Computed values

trigonal Al$_{2}$CaGe$_{2}$ in P$\bar{3}$m1; PBEsol+D3(BJ); calculated band gap 0.00 eV